## Pt₈SrBaB₂ [P6/mmm]
r²SCAN results
nearest neighbours (Pt–B): 2.21 Å
nearest neighbours (Pt–Pt): 2.78 Å
nearest neighbours (Ba–Pt): 3.18 Å
nearest neighbours (Sr–Pt): 3.24 Å

## NiI₃ [C2/m]
r²SCAN+U+rVV10 results
nearest neighbours (Ni–I): 2.67 Å

## InCa₄N [Cmcm]
r²SCAN+rVV10 results
nearest neighbours (Ca–N): 2.30 Å
nearest neighbours (Ca–In): 3.32 Å

## TlNa₆F₁₂ [R3̄]
r²SCAN results
nearest neighbours (F–F): 1.99 Å
nearest neighbours (Tl–F): 2.16 Å
nearest neighbours (Na–F): 2.23 Å

## C₇H₁₅F₆N₂O₂P [P2₁]
r²SCAN+rVV10 results
nearest neighbours (H–O): 0.97 Å
nearest neighbours (H–N): 1.02 Å
nearest neighbours (C–H): 1.09 Å
nearest neighbours (C–N): 1.27 Å
nearest neighbours (C–O): 1.34 Å
nearest neighbours (P–F): 1.60 Å

## AlGaTeO₆ [P4₂nm]
r²SCAN results
nearest neighbours (Al–O): 1.89 Å
nearest neighbours (Te–O): 1.92 Å
nearest neighbours (Ga–O): 1.96 Å

## MnCe₂N₃ [Immm]
r²SCAN results
nearest neighbours (Mn–N): 1.89 Å
nearest neighbours (Ce–N): 2.37 Å

## OsAlCa₂O₆ [P2₁/c]
r²SCAN results
nearest neighbours (Al–O): 1.90 Å
nearest neighbours (Os–O): 1.96 Å
nearest neighbours (Ca–O): 2.34 Å

## La3Pt4Zn7 [C2/m]
r²SCAN results
nearest neighbours (Pt–Zn): 2.57 Å
nearest neighbours (La–Pt): 3.00 Å

## HfBiSrKO₆ [F4̄3m]
r²SCAN results
nearest neighbours (Hf–O): 2.06 Å
nearest neighbours (Bi–O): 2.08 Å
nearest neighbours (K–O): 2.92 Å
nearest neighbours (Sr–O): 2.92 Å

## RaZnCO₃F₂ [P6₃/m]
r²SCAN results
nearest neighbours (C–O): 1.28 Å
nearest neighbours (Zn–F): 2.01 Å
nearest neighbours (Ra–F): 2.88 Å

## MnCu₃Li₃O₈ [R3̄m]
r²SCAN+U results
nearest neighbours (Mn–O): 1.89 Å
nearest neighbours (Cu–O): 1.98 Å
nearest neighbours (Li–O): 2.11 Å

## Sc2CoCuGa4 [Amm2]
r²SCAN results
nearest neighbours (Co–Ga): 2.43 Å
nearest neighbours (Cu–Ga): 2.47 Å
nearest neighbours (Sc–Co): 2.68 Å
nearest neighbours (Sc–Cu): 2.73 Å

## TiWRh6 [P4/mmm]
r²SCAN results
nearest neighbours (Rh–Rh): 2.68 Å
nearest neighbours (W–Rh): 2.69 Å
nearest neighbours (Ti–Rh): 2.70 Å

## InAgScLi [F4̄3m]
r²SCAN results
nearest neighbours (Li–In): 2.88 Å
nearest neighbours (Li–Sc): 2.88 Å
nearest neighbours (Sc–Ag): 2.88 Å

## Y2Pd2Ag [P4/mbm]
r²SCAN results
nearest neighbours (Pd–Pd): 2.81 Å
nearest neighbours (Y–Pd): 2.82 Å
nearest neighbours (Pd–Ag): 2.99 Å